Cs3CrF6 [Fm-3m] by r²SCAN+rVV10 → conventional cell volume (Z = 4) 813.6 Å³
CsCrBrCl2 [I4/mcm, tetragonal] by r²SCAN+U+rVV10 → unit cell volume 549.0 Å³, number of formula units Z 4
Ti2Pt2NiCuAl2 [P-4m2, tetragonal] by GGA-PBEsol → unit-cell volume (Z = 1) 111.5 Å³
TiW3Si8 [Pmmm, orthorhombic] by GGA-PBEsol → unit cell volume (12 atoms) 161.5 Å³
Hg6S2Te3Se [P1, triclinic] by DFT-LDA → volume of the conventional unit cell (Z = 1) 354.7 Å³
La3CI6 [P-1] by r²SCAN → unit cell volume 824.8 Å³, number of atoms in the cell 20
NaAlGe [P4/nmm, tetragonal] by GGA-PBE → cell volume 132.7 Å³, number of formula units Z 2
Co3Ni5 [P2/m, monoclinic] by EAM (force field) → cell volume (Z = 1) 87.95 Å³
W2Fe3P [P63/mmc, hexagonal] by r²SCAN → cell volume (Z = 2) 149.5 Å³
MgSeO4 [I-4, tetragonal] by HSE → unit cell volume (12 atoms) 231.0 Å³
TaMo5 [Cmmm, orthorhombic] by PET-OMAD-S (machine-learned potential) → cell volume (12 atoms) 187.9 Å³
WP2 [Pa-3] by GGA-PBEsol → volume of the unit cell 202.6 Å³, number of formula units Z 4
ThBiSb [Pnma] by r²SCAN → cell volume 372.0 Å³, number of atoms in the cell 12
PtMoTe4 [C2/m] by r²SCAN+rVV10 → conventional cell volume (12 atoms) 311.4 Å³
Hf3SnN2 [P63/mmc, hexagonal] by r²SCAN → volume of the conventional unit cell 178.2 Å³, number of formula units Z 2
CuFeP2O7 [C2, monoclinic] by MACE-MPA-0 (machine-learned potential) → volume of the unit cell (Z = 2) 252.8 Å³, volume per atom 11.49 Å³